Simulation summary

With LDA, we obtain for rhombohedral Al₂NP in R3m (-2.4% biaxial strain parallel to (0001), zero out-of-plane strain) a strain-induced change in total energy of 15.04 meV/atom and a mean in-plane stress (negative in compression) of -6.933 GPa.

Calculations on GaNH2 in P3m1 with HSE06+D3 yield a calculated direct gap Eg^dir of 4.97 eV, a mass density of 3.57 g/cc and a decomposition energy ΔEd (compound minus competing phases) of 33 meV/atom.

With r²SCAN, we obtain for MgTi2Rh2Sn2 in I-42d a magnetic moment of 0.00 μB per atom.

Calculations on white tin (elemental tin) with r²SCAN yield a softest optical mode frequency at q = 0 (negative if unstable) of 48.75 1/cm.

With r²SCAN+rVV10, we obtain for orthorhombic Y₇C₃OI₆ in Pmma an energy of exfoliation of 11.8 meV/Å².

With r²SCAN, we obtain for tetragonal Fe₂AcGe₂ in I4/mmm a site magnetic moment (max.) of 2.74 μB, a Js of 0.00 T, a magnitude of the spin polarisation P at the Fermi energy of 0.0 % and an energy gain of the FM state over the most stable alternative spin configuration of -41 meV per magnetic atom.

Calculations on trigonal Al₄Ga₂O₉ in P3̄c1 with HSE06 yield a calculated band gap of 6.60 eV.

With r²SCAN+rVV10, we obtain for cubic rubidium hexaiodotellurate(IV) (Rb₂TeI₆) in Fm3̄m a mass density of 4.53 g/cc and an atomisation energy per atom of 2.31 eV/atom.